Calculated properties

Within r²SCAN, LiO8Pu2Tl (Cmmm) is found to have an effective electron mass in the c direction of 2.1 m0, a me* along b of 8.5 m0 and an electron m* (∥ a) of 14 m0.
lanthanum hafnium oxide pyrochlore was studied in GGA-PBEsol, where its V/N equals 14.0 Å3/atom.
Within r2SCAN+rVV10, orthorhombic KO (110) with a cubic KBr (110) overlayer, coincidence cell 2 is found to have a work of separation per unit area of 0.588 J/m^2, a minimum interfacial distance of 2.50 Å and an interfacial dipole energy of 0.877 eV.
Within r²SCAN, BRbS3 (P21/c) is found to have an average self-force constant of Rb of 21 N/m, an average self-force constant of B of 257 N/m and an average self-force constant of S of 182 N/m.